First-principles data

At the DFT-r2SCAN level, MgNb$_{2}$O$_{4}$ (magnesium niobium oxide) (space group P$\bar{3}$1m) shows a volume of the unit cell of 234.2 Å³ and a number of formula units Z of 3. According to DFT-PBEsol, Y6Rh2Al5GaGe4 (space group Amm2) has a cell volume V of 689.7 Å³ and a number of formula units Z of 2. According to DFT-r2SCAN, Hg$_{2}$CdF$_{6}$ (mercury cadmium fluoride) (space group Cmce) has a unit cell volume (Z = 4) of 490.0 Å³. According to DFT (LDA), KNbO3 (space group P4mm) has a volume of the conventional unit cell (Z = 1) of 62.08 Å³ and a volume per atom of 12.42 Å³. According to SevenNet-l3i5+D3(BJ) (machine-learned potential), Cd$_{3}$Zn$_{2}$Se$_{4}$Te (space group Imm2) has a unit-cell volume of 542.0 Å³, a number of formula units Z of 2 and a volume per atom of 27.10 Å³. At the rVV10 level, Bi$_{2}$Sb$_{2}$STe$_{5}$ (space group R3m) shows a unit cell volume (hexagonal axes) of 1002 Å³ and a number of atoms in the cell of 30. At the revPBE+D3 level, Zr$_{5}$Ge$_{3}$ (zirconium germanide) (space group P6$_{3}$/mcm) shows a conventional cell volume of 304.2 Å³ and a number of formula units Z of 2. According to DFT-r2SCAN, LaAlGe (lanthanum aluminum germanide) (space group I4$_{1}$md) has a volume of the conventional unit cell (12 atoms) of 283.1 Å³. According to PET-OMAD-S (machine-learned potential), the Ag-Sn compound Ag$_{8}$Sn (space group I4/mmm) has a unit cell volume of 311.0 Å³ and a number of atoms in the cell of 18. According to revPBE, GaAl$_{3}$N$_{4}$ (gallium aluminum nitride) (space group P$\bar{4}$3m) has a conventional cell volume of 88.50 Å³ and a number of formula units Z of 1. According to DFT-r2SCAN, Lu$_{2}$Ti$_{2}$O$_{5}$Se$_{2}$ (space group R3m) has a unit cell volume (hexagonal axes) of 519.1 Å³, a number of formula units Z of 3 and a volume per atom of 15.73 Å³. At the DFT-PBEsol level, Ge2SSe (space group R-3m) shows a cell volume (hexagonal axes) of 242.9 Å³ and a number of atoms in the cell of 12. At the DFT-PBE level, antiferrodistortive SrTiO$_{3}$ shows a conventional cell volume (20 atoms) of 244.5 Å³. According to PET-OMat-S (machine-learned potential), the La-Ni-In-Ga compound La$_{2}$NiIn$_{5}$Ga$_{5}$ (space group I$\bar{4}$m2) has a unit cell volume (26 atoms) of 620.3 Å³. At the B3PW91 level, Rb2ZrClBr5 (space group I4mm) shows a unit cell volume of 660.2 Å³ and a number of atoms in the cell of 18. According to DFT-r2SCAN, Hf35TlSn3GeC28Sb10 (space group P3) has a cell volume V (78 atoms) of 1307 Å³. At the r2SCAN+U level, BaV$_{10}$O$_{17}$ (barium vanadium oxide) (space group C2/c) shows a volume of the unit cell of 1213 Å³ and a number of formula units Z of 4. According to r2SCAN+rVV10, HgReO$_{4}$ (mercury rhenium oxide) (space group P$\bar{1}$) has a volume of the conventional unit cell of 198.6 Å³, a number of atoms in the cell of 12 and a volume per atom of 16.55 Å³. At the BEEF-vdW level, the Mn-Fe-Al compound MnFeAl$_{4}$ (space group P4/mmm) shows a unit cell volume of 78.31 Å³ and a number of formula units Z of 1. According to rev-vdW-DF2, SbOBr (space group P4/nmm) has a volume of the unit cell (Z = 2) of 120.2 Å³. At the r2SCAN+SOC level, the Ta-Pt compound TaPt$_{5}$ (space group C2/m) shows a cell volume of 185.9 Å³ and a number of formula units Z of 2. According to DFT-r2SCAN, Ti2SiGe (space group Pmmm) has a cell volume V of 60.90 Å³ and a number of formula units Z of 1. According to PET-OMAD-S+D3(BJ) (machine-learned potential), CsKCa2P2 (space group P4mm) has a conventional cell volume of 182.2 Å³ and a number of atoms in the cell of 6. At the DFT-r2SCAN level, La$_{2}$CuZnN (lanthanum copper zinc nitride) (space group P4/mmm) shows a unit cell volume (5 atoms) of 104.1 Å³. According to DFT-PBEsol, Pt2NiIn (space group P4/mmm) has a cell volume (4 atoms) of 59.60 Å³ and a volume per atom of 14.90 Å³. At the DFT-PBE level, KSmGeSe$_{4}$ (space group P2$_{1}$) shows a unit cell volume of 427.0 Å³, a number of atoms in the cell of 14 and a volume per atom of 30.50 Å³. At the r2SCAN+U level, Tl$_{2}$NiGeO$_{5}$ (space group P2$_{1}$/m) shows a conventional cell volume of 524.9 Å³ and a number of atoms in the cell of 36. According to r2SCAN+U+rVV10, Ruddlesden–Popper SrTb$_{2}$Fe$_{2}$O$_{7}$ has a unit-cell volume of 587.0 Å³ and a number of formula units Z of 4. At the DFT-PBE level, PtCu3 (space group P-6m2) shows a cell volume (Z = 1) of 52.39 Å³ and a volume per atom of 13.10 Å³. At the r2SCAN+rVV10 level, Be2Al2Se5 (space group P21) shows a volume of the unit cell (Z = 2) of 380.9 Å³. At the DFT-PBEsol level, CoMnVS4 (space group Cm) shows a cell volume V of 186.5 Å³, a number of formula units Z of 2 and a volume per atom of 13.32 Å³. At the DFT-PBEsol level, the Ru-Co compound Ru$_{3}$Co$_{5}$ (space group Pmm2) shows a cell volume V of 92.19 Å³ and a number of formula units Z of 1.